First-principles data

[r2SCAN] NbPt9Cu2 (P4/mmm): Cu quadrupolar coupling constant CQ (absolute value) = 2.52 MHz, highest ν_NQR(Cu) = 1.26 MHz
[r2SCAN+rVV10] Rb2NiAs2 (Cmcm): As quadrupolar coupling constant CQ (absolute value) = 140 MHz, highest ν_NQR(As) = 70.1 MHz
[r2SCAN+rVV10] La2RbBr7 (Cmmm, orthorhombic): La quadrupolar coupling constant CQ (absolute value) = 21.0 MHz, highest ν_NQR(La) = 4.22 MHz
[r2SCAN+U] VIn2F6 (P21/c, monoclinic): V quadrupolar coupling constant CQ (absolute value) = 9.97 MHz, highest ν_NQR(V) = 2.13 MHz
[r2SCAN] Ru5Ti2GeB2 (P4/mbm, tetragonal): Ge quadrupolar coupling constant CQ (absolute value) = 32.9 MHz, highest ν_NQR(Ge) = 5.48 MHz, main component Vzz of the EFG tensor at B = 0.15 ×10²¹ V/m², EFG asymmetry parameter η at the B site = 0.22, B quadrupolar coupling constant CQ (absolute value) = 0.147 MHz, highest ν_NQR(B) = 0.074 MHz
[r2SCAN] MgIn4Ga (Pmmm): Ga quadrupolar coupling constant CQ (absolute value) = 8.99 MHz, highest ν_NQR(Ga) = 4.65 MHz
[r2SCAN] Zn2PtIr2MgY3 (Amm2, orthorhombic): Zn quadrupolar coupling constant CQ (absolute value) = 5.54 MHz, highest ν_NQR(Zn) = 1.65 MHz
[r2SCAN] Pt4Rh3Mn2 (C2/m, monoclinic): Mn quadrupolar coupling constant CQ (absolute value) = 1.94 MHz, highest ν_NQR(Mn) = 0.543 MHz
[r2SCAN+rVV10] MgGa2Te4 (R-3m): Ga quadrupolar coupling constant CQ (absolute value) = 21.8 MHz, highest ν_NQR(Ga) = 10.9 MHz
[r2SCAN] AlNi2Hf2 (Cmmm, orthorhombic): Ni quadrupolar coupling constant CQ (absolute value) = 26.2 MHz, highest ν_NQR(Ni) = 13.2 MHz, main component Vzz of the EFG tensor at Al = -3.56 ×10²¹ V/m², EFG asymmetry parameter η at the Al site = 0.21, Al quadrupolar coupling constant CQ (absolute value) = 12.6 MHz, highest ν_NQR(Al) = 3.75 MHz
[r2SCAN] Pd2SrGeSi (P4/nmm, tetragonal): Ge quadrupolar coupling constant CQ (absolute value) = 51.4 MHz, highest ν_NQR(Ge) = 8.57 MHz, main component Vzz of the EFG tensor at Si = -0.69 ×10²¹ V/m², EFG asymmetry parameter η at the Si site = 0.00
[r2SCAN] La2CoInSn (P4/mmm): Co quadrupolar coupling constant CQ (absolute value) = 159 MHz, highest ν_NQR(Co) = 34.2 MHz, main component Vzz of the EFG tensor at In = -38.4 ×10²¹ V/m², EFG asymmetry parameter η at the In site = 0.00, In quadrupolar coupling constant CQ (absolute value) = 717 MHz, highest ν_NQR(In) = 120 MHz
[r2SCAN+U+rVV10] VKRb2Cl6 (C2/m, monoclinic): K quadrupolar coupling constant CQ (absolute value) = 1.14 MHz, highest ν_NQR(K) = 0.593 MHz, main component Vzz of the EFG tensor at V = 7.54 ×10²¹ V/m², EFG asymmetry parameter η at the V site = 0.07, V quadrupolar coupling constant CQ (absolute value) = 9.48 MHz, highest ν_NQR(V) = 2.03 MHz
[r2SCAN+rVV10] RbSH·H2O (Cmc21, orthorhombic): O quadrupolar coupling constant CQ (absolute value) = 7.79 MHz, highest ν_NQR(O) = 2.12 MHz, main component Vzz of the EFG tensor at S = 17.5 ×10²¹ V/m², EFG asymmetry parameter η at the S site = 0.07, S quadrupolar coupling constant CQ (absolute value) = 29.4 MHz, highest ν_NQR(S) = 14.7 MHz
[r2SCAN] MoRh6Zn (P4/mmm): Zn quadrupolar coupling constant CQ (absolute value) = 4.14 MHz, highest ν_NQR(Zn) = 1.24 MHz
[r2SCAN] InPd2Sc2 (Immm, orthorhombic): Pd quadrupolar coupling constant CQ (absolute value) = 226 MHz, highest ν_NQR(Pd) = 67.6 MHz, main component Vzz of the EFG tensor at In = 16.1 ×10²¹ V/m², EFG asymmetry parameter η at the In site = 0.54, In quadrupolar coupling constant CQ (absolute value) = 300 MHz, highest ν_NQR(In) = 48.9 MHz
[r2SCAN] CuNb3N (Cmcm, orthorhombic): N quadrupolar coupling constant CQ (absolute value) = 0.536 MHz, highest ν_NQR(N) = 0.453 MHz
[r2SCAN] MnPd6Cu (Fm-3m): Cu quadrupolar coupling constant CQ (absolute value) = 0.639 MHz, highest ν_NQR(Cu) = 0.319 MHz
[r2SCAN+U] Ba2NiRhO6 (Fm-3m): Ni quadrupolar coupling constant CQ (absolute value) = 0.471 MHz, highest ν_NQR(Ni) = 0.235 MHz, main component Vzz of the EFG tensor at Rh = 0.47 ×10²¹ V/m², EFG asymmetry parameter η at the Rh site = 0.00, main component Vzz of the EFG tensor at O = 11.3 ×10²¹ V/m², EFG asymmetry parameter η at the O site = 0.00
[r2SCAN] GaMg4Ba (Pmma, orthorhombic): Ga quadrupolar coupling constant CQ (absolute value) = 15.3 MHz, highest ν_NQR(Ga) = 7.72 MHz
[r2SCAN] ZrHfSc2 (R3m, rhombohedral): Zr quadrupolar coupling constant CQ (absolute value) = 19.3 MHz, highest ν_NQR(Zr) = 5.78 MHz
[r2SCAN+rVV10] Mg3LaSb3 (R-3, rhombohedral): Mg quadrupolar coupling constant CQ (absolute value) = 1.37 MHz, highest ν_NQR(Mg) = 0.393 MHz, main component Vzz of the EFG tensor at Sb = -4.11 ×10²¹ V/m², EFG asymmetry parameter η at the Sb site = 0.80, Sb quadrupolar coupling constant CQ (absolute value) = 54.0 MHz, highest ν_NQR(Sb) = 14.7 MHz
[r2SCAN] In3Pd4Sr2Ge (P-4m2, tetragonal): Ge quadrupolar coupling constant CQ (absolute value) = 16.8 MHz, highest ν_NQR(Ge) = 2.80 MHz
[r2SCAN+rVV10] SrBaTe4 (P4/nbm, tetragonal): Sr quadrupolar coupling constant CQ (absolute value) = 3.38 MHz, highest ν_NQR(Sr) = 0.563 MHz, main component Vzz of the EFG tensor at Te = 76.4 ×10²¹ V/m², EFG asymmetry parameter η at the Te site = 0.08
[r2SCAN+rVV10] KRbSiOSeS (P-1, triclinic): K quadrupolar coupling constant CQ (absolute value) = 2.41 MHz, highest ν_NQR(K) = 1.34 MHz, main component Vzz of the EFG tensor at Si = 3.45 ×10²¹ V/m², EFG asymmetry parameter η at the Si site = 0.37, main component Vzz of the EFG tensor at O = 6.46 ×10²¹ V/m², EFG asymmetry parameter η at the O site = 0.80
[r2SCAN+rVV10] Y2Sc2BiSb (I4mm): Bi quadrupolar coupling constant CQ (absolute value) = 69.2 MHz, highest ν_NQR(Bi) = 11.5 MHz, main component Vzz of the EFG tensor at Sb = 1.23 ×10²¹ V/m², EFG asymmetry parameter η at the Sb site = 0.00, Sb quadrupolar coupling constant CQ (absolute value) = 16.1 MHz, highest ν_NQR(Sb) = 4.83 MHz
[r2SCAN+rVV10] PtLaBaTe3 (Cmcm, orthorhombic): La quadrupolar coupling constant CQ (absolute value) = 9.58 MHz, highest ν_NQR(La) = 1.95 MHz
[r2SCAN+U] Np2MnLiO8 (Cmmm, orthorhombic): Mn quadrupolar coupling constant CQ (absolute value) = 6.92 MHz, highest ν_NQR(Mn) = 2.04 MHz
[r2SCAN+U] V2CrScO6 (P1, triclinic): Cr quadrupolar coupling constant CQ (absolute value) = 3.60 MHz, highest ν_NQR(Cr) = 1.92 MHz
[r2SCAN] TiBa2Si2O8 (P4bm, tetragonal): Ti quadrupolar coupling constant CQ (absolute value) = 8.04 MHz, highest ν_NQR(Ti) = 1.72 MHz, main component Vzz of the EFG tensor at Si = 2.99 ×10²¹ V/m², EFG asymmetry parameter η at the Si site = 0.99
[r2SCAN] CuPdNi (I4mm, tetragonal): Pd quadrupolar coupling constant CQ (absolute value) = 30.4 MHz, highest ν_NQR(Pd) = 9.10 MHz, main component Vzz of the EFG tensor at Cu = 0.27 ×10²¹ V/m², EFG asymmetry parameter η at the Cu site = 0.08, Cu quadrupolar coupling constant CQ (absolute value) = 1.45 MHz, highest ν_NQR(Cu) = 0.727 MHz
[r2SCAN] CuRhZrHf (Amm2, orthorhombic): Cu quadrupolar coupling constant CQ (absolute value) = 23.9 MHz, highest ν_NQR(Cu) = 12.0 MHz